## TaHgTlS₄ (space group I4̄)
PBE results
magnetic moment per atom: 0.00 μ_B/atom

## thallium antimony sulfide (TlSbS₂) (space group C2/c)
PBE results
magnetic moment per atom: 0.00 μ_B/atom

## Rb₃I₂ (space group R32)
rev-vdW-DF2 results
magnetic moment per atom: 0.00 μ_B/atom

## NbFe2B4 (space group Immm)
r²SCAN results
magnetic moment per atom: 0.00 μ_B/atom